DFT results

With r2SCAN+rVV10, we obtain for C$_{18}$H$_{14}$CuN$_{8}$O$_{8}$S$_{2}$ (No. 2) an electron density of states mass of 7.5 m_e, an effective density of conduction states at 300 K of 5.2e+20 per cm³, a distance to the next conduction band of its spin of 0.21 eV, a distance to the conduction bottom of the other spin of 0.27 eV, a hole mass of 8.9 m_e and a hole density of states mass of 7.7 m_e.

With r2SCAN+rVV10, we obtain for Ba$_{2}$Cu$_{2}$NpSe$_{5}$ (barium copper neptunium selenide) (No. 12) an electron density of states mass of 4.4 m_e, an effective density of conduction states at 300 K of 2.3e+20 per cm³, a distance to the next conduction band of its spin of 0.03 eV, a hole mass of 1.3 m_e, a hole density of states mass of 1.9 m_e and an effective density of valence states at 300 K of 6.5e+19 per cm³.